{"formula": "Ba2MgGa3Al4", "sg": "No. 115", "xc": "r²SCAN", "elastic shear modulus [GPa]": 39.1, "Young modulus [GPa]": 93.5, "Poisson ratio (ν)": 0.20, "crystal density [g/cm³]": 4.36, "bulk modulus [GPa]": 51.3, "universal elastic anisotropy (A_U)": 0.22}
{"formula": "PbSn3TeSe3", "sg": "No. 38", "xc": "PBEsol", "remark": "doubtful: the cells may differ in a second way, such as a distortion that only some of them made, so their differences needn't come from the stated change", "maximum zone-centre phonon frequency ω_max of the modelled cell [1/cm]": 142.2, "E_mix (ref. PbSn3Te4 and PbSn3Se4, both Cmmm) [meV per atom]": 13.83}
{"formula": "NbAu8", "sg": "No. 139", "xc": "r²SCAN", "formation energy from the elements [eV atom⁻¹]": 0.02}
{"formula": "C14H14N4O3S", "sg": "No. 4", "xc": "r2SCAN+rVV10", "E above hull [meV per atom]": 180, "E_coh [eV atom⁻¹]": 4.99, "crystal density [g/cm³]": 1.58}